Calculated properties

We ran DFT-PBEsol on orthorhombic Hf-Ti-Al compound Hf4TiAl3 (Fmmm, orthorhombic) and found that its unit-cell volume (Z = 4) is 591.7 Å³.

We ran DFT (r2SCAN) on orthorhombic Zr-Ti-Pd compound ZrTiPd (Amm2, orthorhombic) and found that its unit-cell volume (Z = 8) is 433.9 Å³.

When Ca3Ga (P4/mmm) is calculated with DFT (r2SCAN), the unit-cell volume is 132.9 Å³ and the number of atoms in the cell is 4.

We ran LAK on rock-salt zinc sulfide and found that its unit-cell volume (8 atoms) is 134.3 Å³.

We ran DFT (r2SCAN) on tetragonal PtZn3Se3Te (P4/mmm, tetragonal) and found that its unit-cell volume (Z = 1) is 156.8 Å³.

When monoclinic indium gallium arsenide In7GaAs8 (Pm, monoclinic) is calculated with MACE-MPA-0 (machine-learned potential), the unit-cell volume is 464.1 Å³, the number of atoms in the cell is 16 and the volume per atom is 29.00 Å³.

We ran hybrid DFT (HSE06) on cubic potassium cadmium fluoride K2CdF6 (Fm-3m, cubic) and found that its unit-cell volume is 603.8 Å³ and its number of formula units Z is 4.

We ran DFT (r2SCAN) on hexagonal Y-Pd-Al compound YPd2Al (P63/mmc, hexagonal) and found that its unit-cell volume is 149.7 Å³ and its number of formula units Z is 2.

We ran revPBE on monoclinic lutetium scandium tantalum oxide LuScTa2O8 (P2, monoclinic) and found that its unit-cell volume (Z = 1) is 150.6 Å³ and its volume per atom is 12.55 Å³.

When cubic Hf-Ni-Pd compound HfNi4Pd (F-43m, cubic) is calculated with DFT-PBEsol, the unit-cell volume is 297.4 Å³ and the number of atoms in the cell is 24.

We ran MACE-MPA-0 (machine-learned potential) on cubic yttrium oxide YO2 (Fm-3m, cubic) and found that its unit-cell volume is 165.4 Å³ and its number of atoms in the cell is 12.

We ran EAM (force field) on tetragonal Cu-Pd compound CuPd2 (I4/mmm, tetragonal) and found that its unit-cell volume is 83.50 Å³ and its number of formula units Z is 2.